Simulation summary

Sr3PtN2S2 (P1, No. 1) by DFT-r2SCAN => unit cell volume (Z = 10) 1958 Å³, volume per atom 24.48 Å³
Ag2GaAlTe4 (I-4) by DFT-r2SCAN => unit cell volume (16 atoms) 491.2 Å³